Calculated properties

Calculations on TaNb<sub>3</sub>V (#12) with r2SCAN meta-GGA yield a Fermi-level DOS projected onto Ta 5d orbitals (per eV per Ta atom) of 0.91, a Fermi-level DOS projected onto Nb 4d orbitals (per eV per Nb atom) of 0.92 and a Fermi-level DOS projected onto V 3d orbitals (per eV per V atom) of 0.87.